formula & space group & theory & result \\
\hline
Sr6Ca3Ir & Cmcm, #63 & r2SCAN meta-GGA & volume of the conventional unit cell (Z = 4) 1868 Å³ \\
Ca4SbAsI2 & P2/m, #10 & r2SCAN+rVV10 & volume of the conventional unit cell 258.4 Å³; number of atoms in the cell 8; volume per atom 32.30 Å³ \\
KNaPo & P4/nmm, #129 & PBEsol+D3 & volume of the conventional unit cell (Z = 2) 212.9 Å³; volume per atom 35.49 Å³ \\
Pr3Pd6Ga2 & Fmm2 & r2SCAN meta-GGA & volume of the conventional unit cell (Z = 8) 1790 Å³; volume per atom 20.34 Å³ \\